compound	symmetry	method	result
K₁₂Fe₂₄O₄₁	Cm, monoclinic	r2SCAN+U	unit cell volume (Z = 2) 1948 Å³
CaMgAg₄Se₈	I4̄, tetragonal	r2SCAN+SOC	conventional cell volume (Z = 2) 656.7 Å³
YSc3Si6Ge6	Cm	DFT (r2SCAN)	unit cell volume (Z = 2) 581.6 Å³; volume per atom 18.17 Å³
Fe₅SiC	Cmc2₁, orthorhombic	DFT (r2SCAN)	unit cell volume (56 atoms) 588.0 Å³
Ir₂InGa₂	Pcca, orthorhombic	DFT (r2SCAN)	conventional cell volume 331.0 Å³; number of formula units Z 4; volume per atom 16.55 Å³
Nb₂FeIr₃	Cmmm, orthorhombic	PET-OMat-S (machine-learned potential)	unit cell volume 179.5 Å³; number of atoms in the cell 12; volume per atom 14.96 Å³
Ba₂HfTaO₆	P4/mmm, tetragonal	DFT (r2SCAN)	cell volume V 140.8 Å³; number of atoms in the cell 10
MgPbZn₂Se₄	I4̄2m, tetragonal	BEEF-vdW	conventional cell volume (Z = 2) 459.5 Å³
Hf₄Ge₅Se₅	I4mm, tetragonal	r2SCAN+rVV10	volume of the unit cell 553.0 Å³; number of formula units Z 2
ReTeSe	P1̄, triclinic	r2SCAN+rVV10	unit cell volume 283.6 Å³; number of atoms in the cell 12
β-Mg₃As₂	P3̄m1, trigonal	DFT (r2SCAN)	cell volume V 105.9 Å³; number of atoms in the cell 5; volume per atom 21.17 Å³
TaO2F	Imma	PET-OMAD-S (machine-learned potential)	unit cell volume 243.0 Å³; number of atoms in the cell 16
AgCd₅	P4/mmm, tetragonal	DFT (PBEsol)	unit cell volume 119.7 Å³; number of atoms in the cell 6
LaSc₂AlN₄	R3m, rhombohedral	DFT (PBEsol)	volume of the conventional unit cell (hexagonal axes, Z = 3) 285.6 Å³
ZnIn₂GeN₄	I4̄2m, tetragonal	AM05	volume of the conventional unit cell 216.6 Å³; number of atoms in the cell 16
LaScNi₄In₂	P6̄m2, hexagonal	GAM	cell volume V (Z = 1) 147.9 Å³; volume per atom 18.49 Å³